Computed values

crystal & symmetry & method & remark & result \\
\hline
K2AgRhF6 & Fm-3m & r2SCAN & - & ρ 4.214 g/cm3; average nearest-neighbour interatomic distance 2.231 Å; lattice constant a 8.596 Å; ⟨d⟩ from the K site to its 12 NNs 3.043 Å \\
Sr2CaIn2As4 & C2/m & HSE06 & - & ρ 4.647 g/cm3; average nearest-neighbour interatomic distance 2.758 Å; lattice constant a 14.53 Å; b 4.310 Å; c 11.07 Å; angle β between the conventional lattice vectors a and c 129.9 deg \\
melt-quenched amorphous Co–Zr (87 at.% Co and 13 at.% Zr) & - & r2SCAN & a learned potential made the glass & mass density 8.505 g/cm3; per-atom formation energy -0.005 eV atom⁻¹ \\
BeAl9BO16 & R3m & r2SCAN & - & ρ 3.60 g/cm3; E_compound − E_competing phases 83 meV per atom; crystal binding energy relative to isolated atoms 6.40 eV atom⁻¹ \\